- KS (dipotassium disulfide) (space group P6₃/mmc): r²SCAN minimum optical phonon frequency ω_min at the Γ point (imaginary modes negative) 59.06 cm-1
- SrCaSe6 (space group P-4): GGA-PBEsol minimum optical phonon frequency ω_min at the Γ point (imaginary modes negative) 48.54 cm-1
- Cs₃RbN₆Cl₂ (space group P4): GGA-PBEsol minimum optical phonon frequency ω_min at the Γ point (imaginary modes negative) 38.27 cm-1, relative permittivity εr (electronic contribution, averaged over directions) 2.804, zero-frequency electronic refractive index (directional average) 1.674, double refraction (ne − no) -0.105
- Ca3GeO (space group Imma): GGA-PBEsol minimum optical phonon frequency ω_min at the Γ point (imaginary modes negative) 11.19 cm-1